Calculated properties

CuYS2 in P212121 | GGA-PBEsol | unit cell volume: 307.7 Å³ | number of atoms in the cell: 16
InScYN3 in P3m1 | PET-OMAD-S (machine-learned potential) | unit cell volume (Z = 1): 75.80 Å³ | volume per atom: 12.63 Å³
In2S3 in C2/c | r²SCAN | unit cell volume: 462.6 Å³ | number of formula units Z: 4 | volume per atom: 23.13 Å³
Sb4O2S2TeSe in Cm | PET-OMat-S+D3(BJ) (machine-learned potential) | unit cell volume: 458.6 Å³ | number of atoms in the cell: 20 | volume per atom: 22.93 Å³
Ag2Cs4AsSb in Amm2 | GGA-PBEsol | unit cell volume (16 atoms): 605.6 Å³ | volume per atom: 37.85 Å³
Li2C2O4·8H2O in P-1 | r2SCAN+rVV10 | unit cell volume: 229.1 Å³ | number of formula units Z: 1 | volume per atom: 7.160 Å³
NiCd2H4 in Cmmm | r²SCAN | unit cell volume (Z = 4): 287.2 Å³ | volume per atom: 10.26 Å³
D03 Fe3Ga in Fm-3m | PBE+D3 | unit cell volume: 185.1 Å³ | number of atoms in the cell: 16
Sn2Ca6O in P-3m1 | r²SCAN | unit cell volume: 237.3 Å³ | number of atoms in the cell: 9
RuNiGe2 in Pmn21 | r²SCAN | unit cell volume: 112.8 Å³ | number of atoms in the cell: 8
In2PbBaN2 in Imma | GGA-PBEsol | unit cell volume (24 atoms): 516.4 Å³
Pb2ScSbO6 (lead scandium antimonate) in Amm2 | RPBE | unit cell volume (20 atoms): 294.0 Å³ | volume per atom: 14.70 Å³
perovskite praseodymium scandate | optB86b-vdW | unit cell volume (20 atoms): 261.8 Å³
V4Pt2C3 in P-3m1 | r²SCAN | unit cell volume (9 atoms): 97.74 Å³
SnMnCs2S4 in I-4 | GGA-PBE | unit cell volume: 515.7 Å³ | number of atoms in the cell: 16 | volume per atom: 32.23 Å³
MoW2S3O6 in Cmmm | GGA-PBE | unit cell volume (24 atoms): 445.2 Å³